DFT results

formula  symmetry  theory  result
Pu2AsS  R-3m  r2SCAN meta-GGA  plasma energy 0.99 eV; vF,rms 0.76 ×10⁵ m/s; ρ0λ product 39.5 ×10⁻¹⁶ Ω m²; min. plasma freq. 0.16 eV; largest principal plasma frequency 1.21 eV; ρλ along the most favorable axis 26.6 ×10⁻¹⁶ Ω m²
La4RuPd  C2/c, #15  r2SCAN meta-GGA  plasma energy 2.75 eV; vF,rms 2.90 ×10⁵ m/s; ρ0λ product 20.0 ×10⁻¹⁶ Ω m²; min. plasma freq. 2.21 eV; largest principal plasma frequency 3.11 eV; ρλ along the most favorable axis 15.9 ×10⁻¹⁶ Ω m²
Ba8MgAg2  Cm, #8  r2SCAN meta-GGA  plasma energy 1.35 eV; vF,rms 2.02 ×10⁵ m/s; ρ0λ product 59.0 ×10⁻¹⁶ Ω m²; min. plasma freq. 1.14 eV; largest principal plasma frequency 1.47 eV; ρλ along the most favorable axis 50.7 ×10⁻¹⁶ Ω m²
Sr2Ag3Zn4Sn  P-4m2, #115  r2SCAN meta-GGA  plasma energy 4.38 eV; vF,rms 5.79 ×10⁵ m/s; ρ0λ product 16.6 ×10⁻¹⁶ Ω m²; min. plasma freq. 2.34 eV; largest principal plasma frequency 5.10 eV; ρλ along the most favorable axis 12.5 ×10⁻¹⁶ Ω m²
Mg4PtAu2  R-3m, #166  r2SCAN meta-GGA  plasma energy 5.47 eV; vF,rms 8.49 ×10⁵ m/s; ρ0λ product 14.8 ×10⁻¹⁶ Ω m²; min. plasma freq. 4.56 eV; largest principal plasma frequency 5.87 eV; ρλ along the most favorable axis 13.2 ×10⁻¹⁶ Ω m²
CaCr4O8  R-3m, #166  r²SCAN+U  plasma energy 1.28 eV; vF,rms 1.57 ×10⁵ m/s; ρ0λ product 54.5 ×10⁻¹⁶ Ω m²; min. plasma freq. 0.18 eV; largest principal plasma frequency 1.56 eV; ρλ along the most favorable axis 37.0 ×10⁻¹⁶ Ω m²
Y2IrInC  P4/mmm  r2SCAN meta-GGA  plasma energy 5.10 eV; vF,rms 6.72 ×10⁵ m/s; ρ0λ product 13.3 ×10⁻¹⁶ Ω m²; min. plasma freq. 4.61 eV; largest principal plasma frequency 5.95 eV; ρλ along the most favorable axis 10.1 ×10⁻¹⁶ Ω m²
HfIrAl  Cmcm, #63  r2SCAN meta-GGA  plasma energy 4.18 eV; vF,rms 5.19 ×10⁵ m/s; ρ0λ product 16.0 ×10⁻¹⁶ Ω m²; min. plasma freq. 3.81 eV; largest principal plasma frequency 4.58 eV; ρλ along the most favorable axis 14.4 ×10⁻¹⁶ Ω m²
FePS  Pmn2_1, #31  r2SCAN meta-GGA  plasma energy 1.47 eV; vF,rms 3.04 ×10⁵ m/s; ρ0λ product 72.9 ×10⁻¹⁶ Ω m²; min. plasma freq. 0.71 eV; largest principal plasma frequency 1.77 eV; ρλ along the most favorable axis 50.9 ×10⁻¹⁶ Ω m²
Pd2AuAl2  P4/mbm, #127  r2SCAN meta-GGA  plasma energy 5.32 eV; vF,rms 7.60 ×10⁵ m/s; ρ0λ product 14.2 ×10⁻¹⁶ Ω m²; min. plasma freq. 4.85 eV; largest principal plasma frequency 6.14 eV; ρλ along the most favorable axis 10.2 ×10⁻¹⁶ Ω m²
PtInSb  F-43m, #216  r2SCAN meta-GGA  plasma energy 5.12 eV; vF,rms 8.72 ×10⁵ m/s; ρ0λ product 16.8 ×10⁻¹⁶ Ω m²
Ni15PdGe4  P4/mmm  r2SCAN meta-GGA  plasma energy 2.20 eV; vF,rms 1.66 ×10⁵ m/s; ρ0λ product 21.4 ×10⁻¹⁶ Ω m²; min. plasma freq. 1.47 eV; largest principal plasma frequency 2.49 eV; ρλ along the most favorable axis 16.4 ×10⁻¹⁶ Ω m²
Y3Cu4Ag2  C2/m, #12  r2SCAN meta-GGA  plasma energy 4.63 eV; vF,rms 5.37 ×10⁵ m/s; ρ0λ product 13.1 ×10⁻¹⁶ Ω m²; min. plasma freq. 3.58 eV; largest principal plasma frequency 5.28 eV; ρλ along the most favorable axis 10.6 ×10⁻¹⁶ Ω m²
Zr2TaPd9  P4/mmm, #123  r2SCAN meta-GGA  plasma energy 2.49 eV; vF,rms 2.47 ×10⁵ m/s; ρ0λ product 21.7 ×10⁻¹⁶ Ω m²; min. plasma freq. 2.12 eV; largest principal plasma frequency 2.65 eV; ρλ along the most favorable axis 19.4 ×10⁻¹⁶ Ω m²
Mn2AuI8  C2/m, #12  r²SCAN+U+rVV10  plasma energy 0.55 eV; vF,rms 1.73 ×10⁵ m/s; ρ0λ product 362 ×10⁻¹⁶ Ω m²; min. plasma freq. 0.27 eV; largest principal plasma frequency 0.85 eV; ρλ along the most favorable axis 179 ×10⁻¹⁶ Ω m²
Sc2Co3Si  P63/mmc  r2SCAN meta-GGA  plasma energy 2.14 eV; vF,rms 1.84 ×10⁵ m/s; ρ0λ product 21.9 ×10⁻¹⁶ Ω m²; min. plasma freq. 1.59 eV; largest principal plasma frequency 2.94 eV; ρλ along the most favorable axis 11.8 ×10⁻¹⁶ Ω m²
TiCo5Ga4  P4/mmm  r2SCAN meta-GGA  plasma energy 3.67 eV; vF,rms 4.70 ×10⁵ m/s; ρ0λ product 17.6 ×10⁻¹⁶ Ω m²; min. plasma freq. 0.55 eV; largest principal plasma frequency 4.48 eV; ρλ along the most favorable axis 11.9 ×10⁻¹⁶ Ω m²
Ca3Mg3Ga8  Immm, #71  r2SCAN meta-GGA  plasma energy 4.15 eV; vF,rms 6.86 ×10⁵ m/s; ρ0λ product 21.5 ×10⁻¹⁶ Ω m²; min. plasma freq. 2.93 eV; largest principal plasma frequency 5.06 eV; ρλ along the most favorable axis 16.1 ×10⁻¹⁶ Ω m²
ruthenium monosilicide  C2/m, #12  r2SCAN meta-GGA  plasma energy 4.65 eV; vF,rms 4.92 ×10⁵ m/s; ρ0λ product 12.1 ×10⁻¹⁶ Ω m²; min. plasma freq. 4.13 eV; largest principal plasma frequency 5.34 eV; ρλ along the most favorable axis 9.87 ×10⁻¹⁶ Ω m²
Fe3Si  P63/mmc  r2SCAN meta-GGA  plasma energy 4.67 eV; vF,rms 4.18 ×10⁵ m/s; ρ0λ product 11.5 ×10⁻¹⁶ Ω m²; min. plasma freq. 4.07 eV; largest principal plasma frequency 5.68 eV; ρλ along the most favorable axis 8.23 ×10⁻¹⁶ Ω m²
Sc3Pd4Al2  P-3m1, #164  r2SCAN meta-GGA  plasma energy 3.01 eV; vF,rms 3.17 ×10⁵ m/s; ρ0λ product 18.5 ×10⁻¹⁶ Ω m²; min. plasma freq. 2.34 eV; largest principal plasma frequency 3.30 eV; ρλ along the most favorable axis 15.9 ×10⁻¹⁶ Ω m²
Sc4Nb2Ga3C3  C2/c, #15  r2SCAN meta-GGA  plasma energy 2.51 eV; vF,rms 3.20 ×10⁵ m/s; ρ0λ product 26.0 ×10⁻¹⁶ Ω m²; min. plasma freq. 1.51 eV; largest principal plasma frequency 2.97 eV; ρλ along the most favorable axis 18.9 ×10⁻¹⁶ Ω m²
Zr5BiP2  I4/mcm, #140  r2SCAN meta-GGA  plasma energy 2.38 eV; vF,rms 3.06 ×10⁵ m/s; ρ0λ product 27.8 ×10⁻¹⁶ Ω m²; min. plasma freq. 2.14 eV; largest principal plasma frequency 2.80 eV; ρλ along the most favorable axis 20.4 ×10⁻¹⁶ Ω m²
NdYb3S6  P21/m  r²SCAN+rVV10  plasma energy 0.66 eV; vF,rms 0.82 ×10⁵ m/s; ρ0λ product 127 ×10⁻¹⁶ Ω m²; min. plasma freq. 0.46 eV; largest principal plasma frequency 0.77 eV; ρλ along the most favorable axis 81.5 ×10⁻¹⁶ Ω m²